Computed values

- PbAgSeF (P4/nmm), (001) in-plane biaxial strain of -2%: hybrid DFT (HSE06) cell volume per atom 20.1 Å^3/atom
- rhombohedral Bi3Se4(0001)/rhombohedral Ga2O3(0001): r2SCAN+rVV10 shortest film–substrate distance 2.59 Å, interface dipole potential step ΔV -0.65 eV
- SrCoN3 (Cmcm): DFT (r2SCAN) mean Bader atomic volume of strontium 17.4 Å³, mean Bader atomic volume of cobalt 10.6 Å³, mean Bader atomic volume of nitrogen 13.2 Å³
- rhabdophane-type neodymium phosphate(10-10) slab, terminated by 2 O over NdP and, on the other side, terminated by 2 O over 2 O and Nd2P2: DFT (r2SCAN) averaged surface energy E_surf 0.62 J m-2, ESS − EV (filled surface states) 0.42 eV, offset of the empty surface band minimum below the bulk CBM 0.14 eV, mean direction-averaged surface stress (tensile positive) 1.2 N/m
- InScGaAl2N5 (Cm): hybrid DFT (HSE06) computed minimum direct energy gap 3.171 eV
- cesium americium oxide (Cs4AmO6) (R-3c): DFT (r2SCAN) cell volume per atom 24.1 Å^3/atom
- Cs3Au2F (Cmcm): r2SCAN+SOC valence-band spin splitting 0.00 meV, valence-band spin-splitting coefficient α 0.00 eV Å, magnitude of the conduction-band spin splitting 0.00 meV, spin-splitting coefficient αCB 0.00 eV Å
- CaV2O6 (C2/m): DFT (r2SCAN) electron mass parallel to the b-axis 4.2 m0, electron effective mass in a direction tilted 29 degrees from the perpendicular to the ab plane 14 m0, electron m* at 29° relative to the a axis 38 m0